Calculated properties

With r2SCAN, we obtain for Ta8Al [No. 148] a unit-cell volume (hexagonal axes) of 481.7 Å³ and a number of atoms in the cell of 27.
With r2SCAN, we obtain for BiMgO2Cl [No. 63] a conventional cell volume (Z = 4) of 348.6 Å³.
Calculations on Se15Br2Cl2 [No. 5] with r2SCAN+rVV10 yield a conventional cell volume of 1109 Å³ and a number of atoms in the cell of 38.
With PBE, we obtain for HfNiP [Pnma] a volume of the conventional unit cell (Z = 4) of 167.5 Å³.
With PBEsol, we obtain for InAlPSb [No. 160] a conventional cell volume (hexagonal axes) of 326.4 Å³, a number of formula units Z of 3 and a volume per atom of 27.20 Å³.
Calculations on α-dimagnesium diphosphate [No. 14] with r2SCAN yield a cell volume (Z = 4) of 478.7 Å³.
With r2SCAN, we obtain for Ba2Ca4Se5S [No. 5] a unit cell volume (24 atoms) of 702.5 Å³ and a volume per atom of 29.27 Å³.
Calculations on Y2NO [No. 166] with MS2 yield a unit cell volume (hexagonal axes) of 169.1 Å³, a number of atoms in the cell of 12 and a volume per atom of 14.10 Å³.
With PBEsol, we obtain for B1 zirconium(III) nitride a cell volume V of 94.32 Å³ and a number of atoms in the cell of 8.
Calculations on L12 Fe3Pt with EAM (force field) yield a unit-cell volume (4 atoms) of 47.73 Å³.
Calculations on Ru2GeSi [No. 4] with PBEsol yield a volume of the unit cell (8 atoms) of 108.0 Å³.
Calculations on Al4SnO8 [C2/m] with r2SCAN yield a unit cell volume (52 atoms) of 538.7 Å³.
Calculations on Ga2TeSe [No. 156] with MACE-MPA-0+D3(BJ) (machine-learned potential) yield a unit-cell volume of 214.8 Å³, a number of formula units Z of 2 and a volume per atom of 26.85 Å³.
Calculations on YFe5Al7 [No. 44] with PBE yield a unit cell volume of 375.2 Å³ and a number of atoms in the cell of 26.
With MACE-MPA-0 (machine-learned potential), we obtain for Sn2Ge3 [No. 12] a cell volume V of 555.4 Å³, a number of formula units Z of 4 and a volume per atom of 27.77 Å³.
With r2SCAN, we obtain for Ag2GeS2Se [Cmc21] a unit-cell volume of 565.0 Å³, a number of formula units Z of 4 and a volume per atom of 23.54 Å³.